According to DFT-r2SCAN, Ga$_{4}$MoRh$_{5}$ [P4/mmm, tetragonal] has a maximum ρλ over the transport axes of 15.6 ×10⁻¹⁶ Ω m². At the DFT-r2SCAN level, B$_{2}$InIr$_{5}$Mg$_{2}$ [P4/mbm, tetragonal] shows a maximum ρλ over the transport axes of 23.4 ×10⁻¹⁶ Ω m². According to DFT-r2SCAN, AlPdYb [Pnma, orthorhombic] has a maximum ρλ over the transport axes of 43.4 ×10⁻¹⁶ Ω m². According to r²SCAN+rVV10, Rb2Tl2Br5 [Ima2] has a maximum ρλ over the transport axes of 792 ×10⁻¹⁶ Ω m².